Calculated properties

[r²SCAN + SOC] CdAl4P4Se in R3m, holes: Seebeck coefficient α for a doping density of 1e+18/cm³ at 900 K = 643 μV/K, Seebeck coefficient α for a doping density of 1e+19/cm³ at 900 K = 446 μV/K, Seebeck coefficient α for a doping density of 1e+20/cm³ at 900 K = 260 μV/K, Seebeck coefficient α for a doping density of 1e+21/cm³ at 900 K = 131 μV/K
[r²SCAN+rVV10] a-Zr0.76Y0.24O1.88 (remark: a learned potential made the glass): ρ = 5.378 g/cm3, Young's modulus = 132.791 GPa, mean coordination of the cations = 6.564, average nearest-neighbor bond length = 2.176 Å, formation energy per atom (E_form) = -3.717 eV/atom
[r²SCAN with HSE06's shift] a-In0.71Hf0.29O1.65 (remark: a learned potential made the glass): refractive index at 633 nm = 2.095
[r²SCAN+rVV10] PdSeBr2 in P-1: average electron effective mass = 0.72 mₑ
[DFT (r2SCAN)] BaAgF4 in I4/mcm: bulk elastic modulus = 56 GPa
[G₀W₀@r²SCAN] L-Mg2NF: calculated minimum direct band gap (G0W0+SOC) = 4.73 eV, smallest vertical gap minus band gap by single-shot GW including spin-orbit effects = 0.10 eV
[r²SCAN+rVV10 with HSE06 band edges] LaAlO3(11−20) (rhombohedral perovskite type)/RuAl(110) interface: Schottky barrier Φn = 1.51 eV
[DFT (PBEsol)] Nb2BC in Amm2: density of states within about 0.2 eV of the Fermi energy = 0.382 states/eV per atom, Fermi velocity averaged over the Fermi surface = 6.181 10⁵ m/s